Calculated properties

With r²SCAN, we obtain for zinc-blende BP in F-43m (-4.5% biaxial strain in the (111) plane, other dimensions held) a harmonic average of the effective mass of holes over crystal directions of 0.262 m_e. Calculations on GaAlIn₄Se₃S₃ in Cm (+2% biaxial (001) strain at constant perpendicular cell length) with PBE+D3(BJ) yield a harmonic average of the effective mass of holes over crystal directions of 0.427 m_e, a strain energy per atom of 6.902 meV/atom and a half-trace of the in-plane stress tensor (compression negative) of 2.296 GPa. Calculations on Sc₂GeSb₂Se₇ in P-3m1 with LDA (remark: doubtful: the gap is so narrow that the bands may be inverted) yield a harmonic average of the effective mass of holes over crystal directions of 0.607 m_e. Calculations on AlSc₃N₄ in I4/mmm (+1% biaxial strain parallel to (001)) with PBE yield a harmonic average of the effective mass of holes over crystal directions of 0.342 m_e. With PBEsol, we obtain for NiRb₂F₆ in Fm-3m (+3% biaxial strain parallel to (001)) (remark: doubtful) a harmonic average of the effective mass of holes over crystal directions of 9.181 m_e. With WC, we obtain for Ga₂HgSe₄ in I-4 (keeping the HgGa₂S₄ lattice) a harmonic average of the effective mass of holes over crystal directions of 0.182 m_e. With PBE, we obtain for antifluorite Na₂S in Fm-3m (remark: doubtful) a harmonic average of the effective mass of holes over crystal directions of 0.987 m_e. Calculations on Al₃InN₄ in Pm (+1.5% biaxial strain parallel to (001)) with PBE yield a harmonic average of the effective mass of holes over crystal directions of 0.695 m_e, a strain energy per atom of 5.391 meV/atom and a half-trace of the in-plane stress tensor (compression negative) of 4.905 GPa. In experiments on unstrained CdS (wurtzite, P63mc), the hole mass is 0.8 m_e. Calculations on CdS in P63mc (+2.4% shear strain between [11-20] and [1-100]) with LDA yield a harmonic average of the effective mass of holes over crystal directions of 0.245 m_e. With PBEsol, we obtain for ScLaS₃ in Pnma (-1.5% biaxial strain parallel to (010)) a harmonic average of the effective mass of holes over crystal directions of 0.455 m_e, a strain energy per atom of 4.740 meV/atom and a half-trace of the in-plane stress tensor (compression negative) of -2.253 GPa. Calculations on GaIn₂Se₃ in Cm with PBE+D3(BJ) yield a harmonic average of the effective mass of holes over crystal directions of 0.113 m_e. Calculations on Ni₃TeO₆ in R3 with PBEsol (remark: doubtful: the gap is so narrow that the bands may be inverted) yield a harmonic average of the effective mass of holes over crystal directions of 2.537 m_e. With PBE, we obtain for cubic HgF₂ a harmonic average of the effective mass of holes over crystal directions of 2.863 m_e. With TASK, we obtain for BeTe in F-43m (uniaxially strained by +1% along [111], zero transverse strain) a harmonic average of the effective mass of holes over crystal directions of 0.287 m_e. With r²SCAN, we obtain for Zn₄MgTe₅ in R3m a harmonic average of the effective mass of holes over crystal directions of 0.274 m_e. With PBE+D3(BJ), we obtain for Al₄TeSeS₂ in P3m1 a harmonic average of the effective mass of holes over crystal directions of 0.304 m_e, a GH of 18.96 GPa, an E_Hill of 47.33 GPa, an elastic tensor component C11 of 94.85 GPa and an elastic tensor component C12 of 24.63 GPa. With r²SCAN, we obtain for CoZrP in F-43m a harmonic average of the effective mass of holes over crystal directions of 1.180 m_e. Calculations on rutile MgF2 in P42/mnm (-2% uniaxial strain along [001]) with PBE+D3(BJ) yield a harmonic average of the effective mass of holes over crystal directions of 2.981 m_e, a strain energy per atom of 2.587 meV/atom and a longitudinal stress in uniaxial tension (+) or compression (−) of -3.439 GPa. With PBEsol, we obtain for GeHf₂N₄ in Pm (remark: doubtful) a harmonic average of the effective mass of holes over crystal directions of 2.047 m_e. With PBE, we obtain for rock-salt MgS a harmonic average of the effective mass of holes over crystal directions of 0.497 m_e, a GH of 52.01 GPa, an E_Hill of 126.5 GPa, an elastic tensor component C11 of 139.7 GPa and an elastic tensor component C12 of 41.49 GPa. With MS2, we obtain for CdBeSSe in R3m a harmonic average of the effective mass of holes over crystal directions of 0.447 m_e. Calculations on TiSiO₄ in C2 (+1% biaxial strain parallel to (100)) with PBE yield a harmonic average of the effective mass of holes over crystal directions of 1.596 m_e. Calculations on PbCl2-type BaI₂ with SCAN yield a harmonic average of the effective mass of holes over crystal directions of 0.882 m_e. Calculations on defect chalcopyrite Ga₂ZnS₄ in I-4 (keeping the CdGa₂S₄ lattice) with PBEsol yield a harmonic average of the effective mass of holes over crystal directions of 0.481 m_e. Calculations on ZnGeN₂ in R-3m (+2.4% biaxial (0001) strain at constant perpendicular cell length) with PBE yield a harmonic average of the effective mass of holes over crystal directions of 0.654 m_e, a strain energy per atom of 16.69 meV/atom and a half-trace of the in-plane stress tensor (compression negative) of 10.41 GPa. Calculations on SnHf₃O₈ in Immm with r2SCAN+rVV10 yield a harmonic average of the effective mass of holes over crystal directions of 1.811 m_e. With PBEsol+D3(BJ), we obtain for gamma-P₃N₅ in Imm2 (+1.2% biaxial strain parallel to (001)) (remark: doubtful) a harmonic average of the effective mass of holes over crystal directions of 1.162 m_e. Calculations on cubic BAs in F-43m with PBE yield a harmonic average of the effective mass of holes over crystal directions of 0.234 m_e. Calculations on TiPbO₃ in P4mm (under an applied pressure of 4 GPa) with r²SCAN yield a harmonic average of the effective mass of holes over crystal directions of 0.473 m_e. With GFN1-xTB (tight binding), we obtain for AlB₄P₅ in Cm a harmonic average of the effective mass of holes over crystal directions of 0.264 m_e. Calculations on AlSc₂N₃ in Immm (+1% biaxial (001) strain at constant perpendicular cell length) with PBE yield a harmonic average of the effective mass of holes over crystal directions of 0.408 m_e. With LDA, we obtain for B₂AlAs₃ in I-4m2 a harmonic average of the effective mass of holes over crystal directions of 0.239 m_e.